{"formula": "CuAu6Al", "sg": "I4/mmm", "xc": "DFT (r2SCAN)", "elastic constant (C11) [GPa]": 181, "elastic constant (C12) [GPa]": 136, "elastic constant (C13) [GPa]": 140, "elastic constant (C33) [GPa]": 167, "elastic constant (C44) [GPa]": 39.4, "elastic constant (C66) [GPa]": 32.4}